{"compound": "Np1 Rb3 S4", "space_group": "P2/c", "method": "r²SCAN+rVV10", "cell volume [Å³]": 493.8, "number of formula units Z": 2}
{"compound": "As1 Pd1 Sr1", "space_group": "Cmcm", "method": "r²SCAN+rVV10", "unit cell volume [Å³]": 280.5, "number of atoms in the cell": 12}
{"compound": "Ba2 Bi1 Br1 Ca2 Te2", "space_group": "I4/mmm", "method": "B1WC", "unit cell volume [Å³]": 597.2, "number of atoms in the cell": 16, "volume per atom [Å³]": 37.32}
{"compound": "Al1 Co1 Hf1 Ru1", "space_group": "F-43m", "method": "HSEsol", "unit cell volume (16 atoms) [Å³]": 222.5}
{"compound": "PbO2", "space_group": "C2/m", "method": "DFT-r2SCAN", "unit cell volume [Å³]": 264.4, "number of formula units Z": 6}
{"compound": "Ag1 Br3", "space_group": "R-3m", "method": "vdW-DF3-opt2", "conventional cell volume (hexagonal axes, Z = 3) [Å³]": 366.5, "volume per atom [Å³]": 30.54}
{"compound": "Hf2Pd9In", "space_group": "P4/mmm", "method": "DFT-r2SCAN", "conventional cell volume (Z = 1) [Å³]": 190.2}
{"compound": "Fe1 La1 O6 Sr2", "space_group": "Fm-3m", "method": "DFT-PBEsol", "remark": "not the ground state", "unit-cell volume (Z = 4) [Å³]": 556.8}
{"compound": "Ag2GeS3", "space_group": "Cmc21", "method": "DFT-r2SCAN", "unit cell volume [Å³]": 536.7, "number of atoms in the cell": 24}
{"compound": "Sb2OF8", "space_group": "P2/c", "method": "r²SCAN+rVV10", "volume of the unit cell (44 atoms) [Å³]": 601.5}
{"compound": "Al1 Ba1 Ga3", "space_group": "I4mm", "method": "DFT-r2SCAN", "volume of the conventional unit cell [Å³]": 227.2, "number of atoms in the cell": 10, "volume per atom [Å³]": 22.72}
{"compound": "Be2 Ge2 P3 Sb1", "space_group": "C2", "method": "SCAN+rVV10", "cell volume [Å³]": 303.9, "number of formula units Z": 2, "volume per atom [Å³]": 18.99}
{"compound": "Al1 Mg2", "space_group": "P21/m", "method": "DFT-PBEsol", "unit cell volume [Å³]": 123.0, "number of atoms in the cell": 6}
{"compound": "ScBr3 (scandium(III) bromide)", "space_group": "R-3c", "method": "r²SCAN+rVV10", "unit cell volume (hexagonal axes) [Å³]": 677.3, "number of atoms in the cell": 24}
{"compound": "C6 Hf2 Mo3 V1", "space_group": "P3m1", "method": "DFT-r2SCAN", "volume of the unit cell (Z = 1) [Å³]": 129.0}
{"compound": "Rb5Lu(O2)4", "space_group": "I-4", "method": "DFT-r2SCAN", "cell volume V (28 atoms) [Å³]": 535.9, "volume per atom [Å³]": 19.14}
{"compound": "MgO2 (magnesium dioxide)", "space_group": "Immm", "method": "PET-OMat-S (machine-learned potential)", "cell volume (Z = 2) [Å³]": 58.84}
{"compound": "Li2 Mg1 S4 Sn1", "space_group": "P21/c", "method": "DFT-r2SCAN", "unit cell volume (Z = 4) [Å³]": 737.0}
{"compound": "Ga2Al2As3P", "space_group": "Pm", "method": "DFT-PBEsol", "conventional cell volume [Å³]": 177.2, "number of formula units Z": 1, "volume per atom [Å³]": 22.15}
{"compound": "VCoSi", "space_group": "Pnma", "method": "CHGNet 0.3.0 (machine-learned potential)", "unit cell volume [Å³]": 144.3, "number of formula units Z": 4}
{"compound": "VOF (vanadium(III) oxyfluoride)", "space_group": "P21/c", "method": "DFT-r2SCAN", "conventional cell volume (12 atoms) [Å³]": 129.4}
{"compound": "SnGeSi4", "space_group": "P3m1", "method": "LAK", "conventional cell volume [Å³]": 141.1, "number of atoms in the cell": 6, "volume per atom [Å³]": 23.51}
{"compound": "TlCa2AsTe4", "space_group": "Cmmm", "method": "r²SCAN+rVV10", "volume of the conventional unit cell (Z = 2) [Å³]": 498.1, "volume per atom [Å³]": 31.13}
{"compound": "HfZr15O32", "space_group": "P1", "method": "r²SCAN0", "unit cell volume [Å³]": 533.3, "number of formula units Z": 1}